Simulation summary

DFT-r2SCAN gives CmPd3 in Pm-3m a spectral position of the reflectivity minimum of 630 nm and a reflectance R(λ_dip) of 35 %.
r²SCAN+rVV10 gives LaRhSb in P63/mmc a spectral position of the reflectivity minimum of 560 nm and a reflectance R(λ_dip) of 33 %.
DFT-r2SCAN predicts that hexagonal Mg-Au-Al compound MgAuAl in P-62m, no. 189 has a spectral position of the reflectivity minimum of 430 nm and a reflectance R(λ_dip) of 60 %.
DFT-r2SCAN gives trigonal Li3CmAs2 in P-3m1, no. 164 a spectral position of the reflectivity minimum of 460 nm and a reflectance R(λ_dip) of 34 %.
r²SCAN+rVV10 gives tetragonal Bi2Cu2LaO4S2 in I4/mmm, no. 139 a spectral position of the reflectivity minimum of 510 nm and a reflectance R(λ_dip) of 18 %.
DFT-r2SCAN predicts that cubic Sc-Hf-Co-Rh compound ScHfCoRh in F-43m, no. 216 has a spectral position of the reflectivity minimum of 420 nm and a reflectance R(λ_dip) of 40 %.
DFT-r2SCAN predicts that CCr2Ge MAX phase has a spectral position of the reflectivity minimum of 410 nm and a reflectance R(λ_dip) of 43 %.
DFT-r2SCAN predicts that tetragonal Ba-Mg-Ag compound Ba4Mg3Ag in P4/mmm, no. 123 has a spectral position of the reflectivity minimum of 720 nm and a reflectance R(λ_dip) of 38 %.
DFT-r2SCAN predicts that orthorhombic Ba2CaBiO5 (barium calcium bismuth oxide) in Cmc2_1, no. 36 has a spectral position of the reflectivity minimum of 650 nm and a reflectance R(λ_dip) of 10 %.
DFT-r2SCAN gives tetragonal Sc-Pt-Ag compound Sc2Pt9Ag in P4/mmm, no. 123 a spectral position of the reflectivity minimum of 660 nm and a reflectance R(λ_dip) of 52 %.
DFT-r2SCAN gives tetragonal Ti-Zn-In compound Ti6ZnIn in P4/mmm, no. 123 a spectral position of the reflectivity minimum of 390 nm and a reflectance R(λ_dip) of 49 %.
r²SCAN+rVV10 predicts that tetragonal Ba-Ag-Sn-Bi compound Ba2Ag4SnBi3 in P-4m2, no. 115 has a spectral position of the reflectivity minimum of 670 nm and a reflectance R(λ_dip) of 38 %.
DFT-r2SCAN predicts that Hf5Rh4Pd in P4/mmm has a spectral position of the reflectivity minimum of 490 nm and a reflectance R(λ_dip) of 25 %.
DFT-r2SCAN gives tetragonal Tb-Tl compound Tb5Tl3 in I4/mcm, no. 140 a spectral position of the reflectivity minimum of 490 nm and a reflectance R(λ_dip) of 32 %.
DFT-r2SCAN gives hexagonal Sc-Sn compound Sc3Sn in P6_3/mmc, no. 194 a spectral position of the reflectivity minimum of 740 nm and a reflectance R(λ_dip) of 46 %.
DFT-r2SCAN predicts that hexagonal Ti-Ni-In compound Ti3Ni2In3 in P-62m, no. 189 has a spectral position of the reflectivity minimum of 420 nm and a reflectance R(λ_dip) of 45 %.